Task: estimate the r2SCAN result for orthorhombic Mo3O12Y2 (Pbcn).
Answer: second-order elastic constant C11 37.8 GPa, second-order elastic constant C12 9.9 GPa, second-order elastic constant C13 9.3 GPa, second-order elastic constant C22 72.5 GPa, second-order elastic constant C23 44.2 GPa and second-order elastic constant C33 72.9 GPa